Calculated properties

Formula  Space group  Theory  Remark  Result
Co6NiCuB4  Pm  r2SCAN  -  total magnetic moment 0.00 μB per formula unit
monoclinic FeMn2Ni  P2/m  PBEsol  doubtful; another spin order may be lower  net moment per formula unit 1.79 μB
AlCoNiAg  Pmmm  TM  another spin order may be lower  magnetic moment 1.01 μB per formula unit
orthorhombic Y7SbS5  Cmcm  r2SCAN+rVV10  -  net moment per formula unit 0.33 μB
Ta2S  Pbcm  r2SCAN  -  total magnetic moment per formula unit 0.00 μB
triclinic Bi2Te5O13  P-1  r2SCAN+rVV10  -  net magnetic moment 0.00 μB per formula unit
cubic K2NaCrH6  Fm-3m  GAM  other calculations of this phase find no net moment  total magnetization 3.0 μB per formula unit
tetragonal TiSn2O4  P4_2/mbc  r2SCAN  -  total spin moment 0.00 μB per formula unit